Calculated properties

rhombohedral BiFeO₃ in R3c, Nb incorporated on the Bi sublattice, 1 in 8 / DFT-PBEsol (remark: doubtful: the moment doesn't fit the electron count, so bands are partly filled on this k-mesh) / net spin moment of the cell 0.727 μB / largest spin moment on one atom 3.499 μB
HoOH in F-43m, N incorporated on the O sublattice, 12.5% N / DFT-PBEsol (remark: doubtful) / net spin moment of the cell 32.83 μB / largest spin moment on one atom 3.896 μB
SrNi₂ZnF₈ in Cmmm, H incorporated on the F sublattice (next to 2 Ni and 1 Zn), 1 in 32 / DFT-HSE06 / net spin moment of the cell 16 μB / largest spin moment on one atom 1.805 μB
ScZn₂BiO₆ in R3, Au incorporated on the Zn sublattice (site 2 of 2), 1 in 8 / SCAN+rVV10 / net spin moment of the cell 1 μB / largest spin moment on one atom 0.510 μB
CrF5 in Pbcm, Cl substituting for F (site 3 of 4), 1 in 20 / r2SCAN+rVV10 / net spin moment of the cell 4 μB / largest spin moment on one atom 1.007 μB
rhombohedral perovskite LaGaO₃, Nd incorporated on the La sublattice, 25% Nd / mTASK / net spin moment of the cell 3 μB / largest spin moment on one atom 2.837 μB
beta-Ga2Se3 in Cc, Mo substituting for Ga (site 1 of 2), 1 in 12 / r2SCAN+rVV10 / net spin moment of the cell 1 μB / largest spin moment on one atom 0.674 μB
Al₆PAs₄Sb in Pm, neutral vacant Al site (next to 3 As and 1 Sb), 24-atom cell / DFT-PBEsol (remark: doubtful) / net spin moment of the cell 0.153 μB / largest spin moment on one atom 0.032 μB
ordered InP₀.₂₅As₀.₂₅Sb₀.₅ in P-4m2, Sn incorporated on the Sb sublattice, 1 in 8 / DFT-HSE06 (remark: doubtful) / net spin moment of the cell 1 μB
Hf₃Zr₄VN₈ in R-3m, neutral vanadium-on-Zr antisite (site 2 of 2), 32-atom cell / HSE12 / net spin moment of the cell 6.639 μB / largest spin moment on one atom 2.262 μB
trirutile-type NiTa₂O₆, Na incorporated on the Ta sublattice, 1 in 8 / DFT-PBEsol / net spin moment of the cell 4 μB / largest spin moment on one atom 0.900 μB
Rb₂CaZnF₆ in Fm-3m, O incorporated on the F sublattice, 1 in 24 / DD-RSH-CAM / net spin moment of the cell 1 μB